Measured properties

Task: give the experimental result for UAlRu (P-62m).
Answer: Sommerfeld coefficient 45 mJ/(mol K²)

Q: What Sommerfeld coefficient has been measured for Ti (P63/mmc, hcp, determined near 4 K)?
A: 3.36 mJ/(mol K²).

Q: What Sommerfeld coefficient has been measured for Ag (low temperature)?
A: 0.669 mJ/(mol K²).

Task: give the experimental result for UPt5.
Answer: Sommerfeld coefficient 91.8 mJ/(mol K²)

Task: give the experimental result for CeMg3 (Fm-3m, BiF3 type).
Answer: Sommerfeld coefficient 370 mJ/(mol K²)

Task: give the experimental result for La (α).
Answer: Sommerfeld coefficient 10 mJ/(mol K²)

Task: give the experimental result for CeAl3 (very low temperature linear term).
Answer: Sommerfeld coefficient 1620 mJ/(mol K²)

Task: give the experimental result for CeIr3B2.
Answer: Sommerfeld coefficient 43.98 mJ/(mol K²)

Task: give the experimental result for ZrZn2 (amorphous, as-sputtered, sample 49).
Answer: Sommerfeld coefficient 6.99 mJ/(mol K²)

Q: What Sommerfeld coefficient has been measured for ZrNi2Al (Fm-3m, Heusler)?
A: 13.668 mJ/(mol K²).

Task: give the experimental result for CeFe2Ge2 (I4/mmm, ThCr2Si2 type, approximate value, heavy fermion).
Answer: Sommerfeld coefficient 210 mJ/(mol K²)

Task: give the experimental result for Be (low temperature).
Answer: Sommerfeld coefficient 0.2 mJ/(mol K²)

Q: What Sommerfeld coefficient has been measured for CeCu2Si2 (normal state just above Tc)?
A: 1100 mJ/(mol K²).

Task: give the experimental result for Mn2B.
Answer: Sommerfeld coefficient 13.761 mJ/(mol K²)

Q: What Sommerfeld coefficient has been measured for Mn (α)?
A: 12.8 mJ/(mol K²).

Task: give the experimental result for Sr.
Answer: Sommerfeld coefficient 3.64 mJ/(mol K²)

Task: give the experimental result for V (Im-3m, A2).
Answer: Sommerfeld coefficient 9.82 mJ/(mol K²)

Q: What Sommerfeld coefficient has been measured for VC (nearly stoichiometric composition)?
A: 3.14 mJ/(mol K²).

Q: What Sommerfeld coefficient has been measured for CaRuO3 (ceramic, orthorhombic distorted perovskite)?
A: 84 mJ/(mol K²).

Q: What Sommerfeld coefficient has been measured for K (low-temperature linear term, rough value)?
A: 1.97 mJ/(mol K²).

Task: give the experimental result for UPd2Al3 (approximate).
Answer: Sommerfeld coefficient 139.8 mJ/(mol K²)

Task: give the experimental result for Mg2Si0.2Sn0.8 (1.8e+20 carriers per cm³, n-type, Sb-doped (y = 0.015)).
Answer: Sommerfeld coefficient 0.531 mJ/(mol K²)

Task: give the experimental result for CoS2.
Answer: Sommerfeld coefficient 21.6 mJ/(mol K²)

Task: give the experimental result for Cu (1 to 20 K).
Answer: Sommerfeld coefficient 0.73 mJ/(mol K²)